First-principles data

orthorhombic CdZnSSe (space group Pmm2) / PET-OMat-S (machine-learned potential) / conventional cell volume 99.10 Å³ / number of formula units Z 1
monoclinic SrCrO$_4$ (space group P2$_1$/c) / PBE+D3 / unit cell volume (Z = 4) 347.3 Å³
trigonal Cs$_2$SnO$_{12}$H$_6$ (space group P$\bar{3}$) / r2SCAN+rVV10 / unit cell volume (21 atoms) 245.9 Å³
orthorhombic Li$_2$GeTe$_3$ (space group Imm2) / vdW-DF-C09 / volume of the conventional unit cell 364.7 Å³ / number of formula units Z 2
rhombohedral HfZrCN (space group R3m) / GGA-PBE / conventional cell volume (hexagonal axes) 148.5 Å³ / number of formula units Z 3 / volume per atom 12.37 Å³
monoclinic Ga$_2$S$_3$ (space group Cc) / r2SCAN+rVV10 / unit cell volume 428.6 Å³ / number of atoms in the cell 20
monoclinic Gd$_4$GaTe$_3$ (space group P2/c) / r²SCAN / cell volume V 475.5 Å³ / number of formula units Z 2 / volume per atom 29.72 Å³
cubic ZrPdCuBi (space group F$\bar{4}$3m) / r²SCAN / cell volume V (16 atoms) 300.2 Å³ / volume per atom 18.76 Å³